Computed values

At the r2SCAN+rVV10 level, Be1 Ga2 Te2 (#8) shows an enthalpy of formation of -0.32 eV/atom.